Computed values

Crystal  Functional  Remark  Effective gate work function φ_m,eff [eV]
crystalline Ti3Ru/ZrO2 gate stack  DFT (r2SCAN)  a learned potential made the glass; this method failed its lab check  3.526
largely disordered AlCd/HfO2 gate stack  DFT (r2SCAN)  a learned potential made the glass; this method failed its lab check  3.657
NiTi/Al2O3 gate stack  DFT (r2SCAN)  a learned potential made the glass; this method failed a lab check: effective work function on HfO₂  3.853
largely disordered CdPt/Al2O3 gate stack, with 7 O/nm² at the interface  DFT (r2SCAN)  a learned potential made the glass; this method failed its lab check  5.834